Simulation summary

r2SCAN+rVV10 predicts that Na2MgPuCl8 [P2/m] has a net spin moment of 0.33 μ_B/atom.